First-principles data

r²SCAN predicts that KSbO2 in C2/c has a unit cell volume of 300.5 Å³ and a number of atoms in the cell of 16.